Calculated properties

Sr2Co2O5 [Ima2], neutral Co vacancy, site 4a at 0 0 0.5, Co-rich
functional: r²SCAN+U
formation energy: 2.7 eV

CaLaPd2As2 [P-3m1], neutral As vacancy, 24-atom cell, from the pure elements
functional: DFT (PBEsol)
formation energy: 3.2 eV

ScTi4Rh5 [P4/mmm], neutral titanium antisite on the rhodium site (Ti(Rh)) (site 2 of 3), 40-atom cell, from the pure elements
functional: SevenNet-0 (machine-learned potential)
formation energy: 1.5 eV

La5AgSe8 [I-4], neutral lanthanum vacancy (V(La)), La-rich
functional: r²SCAN+rVV10
formation energy: 7.3 eV